DFT results

| Compound | Symmetry | Method | Result |
|---|---|---|---|
| trigonal Al<sub>3</sub>As<sub>2</sub>Sb | P3m1, #156 | GGA-PBE | conventional cell volume (Z = 1) 154.8 Å³; volume per atom 25.80 Å³ |
| cubic Co<sub>3</sub>CrTe<sub>4</sub> | P-43m, #215 | MACE-MPA-0 (machine-learned potential) | volume of the unit cell (Z = 1) 176.5 Å³ |
| Ag2SiSe2Te | Cmc21 | DFT-LDA | volume of the conventional unit cell (24 atoms) 606.0 Å³ |
| ZnO | P42/mnm | rigid-ion Morse (force field) | unit cell volume 97.16 Å³; number of formula units Z 4 |
| orthorhombic IrLa<sub>3</sub>O<sub>7</sub> | Cmcm, #63 | r²SCAN | unit cell volume (Z = 4) 638.4 Å³ |
| MoRu2Ni | P4/mmm | GGA-PBEsol | conventional cell volume (4 atoms) 52.19 Å³ |
| rhombohedral Ga<sub>3</sub>NiZrHf | R3m, #160 | HSE | unit-cell volume (hexagonal axes, 18 atoms) 288.7 Å³ |
| Li8NbO6 | R-3 | GGA-PBE | unit cell volume (hexagonal axes, Z = 3) 397.7 Å³ |